* WFe₂Sr₃O₉ [C2/m, monoclinic]: r²SCAN+U and HSE06 clamped-ion dielectric permittivity ε(∞) 4.83, ε_ion 33.1, refraction index 2.20, birefringence 0.020, sub-bandgap reflectance 0.140, electronic polarizability volume 24.7 Å³ per formula unit
* InFe₂CuSe₄ [I-42m, tetragonal]: HSE06 clamped-ion dielectric permittivity ε(∞) 7.38, refraction index 2.72, birefringence 0.138, sub-bandgap reflectance 0.213, electronic polarizability volume 30.5 Å³ per formula unit
* Cs2LiInCl6 [R-3m]: HSE06 clamped-ion dielectric permittivity ε(∞) 2.88, refraction index 1.70, birefringence 0.006, sub-bandgap reflectance 0.067, electronic polarizability volume 25.1 Å³ per formula unit
* Au₂SeS [Cm, monoclinic]: r²SCAN and r²SCAN+rVV10 clamped-ion dielectric permittivity ε(∞) 12.6, ε_ion 0.73, refraction index 3.55, birefringence 1.361, sub-bandgap reflectance 0.314, electronic polarizability volume 17.1 Å³ per formula unit
* KBS₄O₁₂Cl₄ [Cc, monoclinic]: HSE06 clamped-ion dielectric permittivity ε(∞) 2.16, refraction index 1.47, birefringence 0.047, sub-bandgap reflectance 0.036, electronic polarizability volume 27.7 Å³ per formula unit
* SnInO₂F [P4mm, tetragonal]: HSE06 clamped-ion dielectric permittivity ε(∞) 4.27, refraction index 2.07, birefringence 0.080, sub-bandgap reflectance 0.121, electronic polarizability volume 9.46 Å³ per formula unit
* BiCa₂SrN [P4/mmm, tetragonal]: HSE06 clamped-ion dielectric permittivity ε(∞) 9.28, refraction index 3.05, birefringence 0.140, sub-bandgap reflectance 0.256, electronic polarizability volume 21.7 Å³ per formula unit
* FeCuBi₂O₆ [R3, rhombohedral]: r²SCAN+U and HSE06 clamped-ion dielectric permittivity ε(∞) 9.28, ε_ion 34.6, refraction index 3.05, birefringence 0.122, sub-bandgap reflectance 0.256, electronic polarizability volume 21.2 Å³ per formula unit
* K2NiF4-type MgK₂F₄: HSE06 clamped-ion dielectric permittivity ε(∞) 1.92, refraction index 1.39, birefringence 0.002, sub-bandgap reflectance 0.026, electronic polarizability volume 5.78 Å³ per formula unit [experiment: refractive index = 1.379 (tetragonal, at 589 nm, in the basal plane)]
* Au₂BaGeTe₂S₂ [C2, monoclinic]: r²SCAN and r²SCAN+rVV10 clamped-ion dielectric permittivity ε(∞) 7.94, refraction index 2.82, birefringence 0.384, sub-bandgap reflectance 0.227, electronic polarizability volume 38.8 Å³ per formula unit, maximum polar-mode LO frequency ωLO 370 cm-1
* FeSbO₄ [Cmmm, orthorhombic]: HSE06, on the structure from r²SCAN+U clamped-ion dielectric permittivity ε(∞) 4.66
* NbHoSr₂O₆ [P2₁/c, monoclinic]: HSE06 clamped-ion dielectric permittivity ε(∞) 4.02, refraction index 2.01, birefringence 0.009, sub-bandgap reflectance 0.112, electronic polarizability volume 16.8 Å³ per formula unit
* cubic Na₃Sb [Fm-3m, cubic]: HSE06 clamped-ion dielectric permittivity ε(∞) 8.36, refraction index 2.89, birefringence 0.000, sub-bandgap reflectance 0.236, electronic polarizability volume 17.4 Å³ per formula unit
* Na2BaPbO4 [I-42m]: r2SCAN clamped-ion dielectric permittivity ε(∞) 3.72, ε_ion 9.67, refraction index 1.93, birefringence 0.001, sub-bandgap reflectance 0.100, electronic polarizability volume 15.0 Å³ per formula unit
* Tm₂O₂CN₂ [P-3m1, trigonal]: HSE06 clamped-ion dielectric permittivity ε(∞) 3.65, refraction index 1.91, birefringence 0.293, sub-bandgap reflectance 0.098, electronic polarizability volume 10.3 Å³ per formula unit
* NbTiBiO₆ [P1, triclinic]: r2SCAN clamped-ion dielectric permittivity ε(∞) 5.48, ε_ion 32.1, refraction index 2.34, birefringence 0.114, sub-bandgap reflectance 0.161, electronic polarizability volume 17.3 Å³ per formula unit